DFT results

formula, space group, functional, result
C6H16FeN2O6P2, "P-1, No. 2", r²SCAN+rVV10 shifted to the HSE06 gap, "direct absorption onset at α = 1 μm⁻¹ 3.41 eV; theoretical absorption onset relative to the band gap 0.01 eV; direct absorption onset at α = 10 μm⁻¹ 3.41 eV; linear absorption coefficient (direct transitions, 589 nm) 0.00 per μm; maximum theoretical PV efficiency for a 0.5-micrometer-thick absorber (direct absorption only) 1.5 %"
K2ZnGeBr6, "R3, No. 146", r²SCAN+rVV10, average Bader charge of K 0.86 e; average Bader charge of Zn 1.01 e; average Bader charge of Ge 0.98 e; average Bader charge of Br -0.62 e
MnSbSe4, "P2/m, No. 10", r²SCAN+rVV10, G-modulus 19.3 GPa; Young's modulus 49.0 GPa; Poisson's ratio ν 0.27; D_calc 5.75 g/cm3; incompressibility K 27.9 GPa; universal elastic anisotropy (A_U) 4.1
NaAmIrH6, "F-43m, No. 216", DFT-r2SCAN, enthalpy of formation -0.6 eV atom⁻¹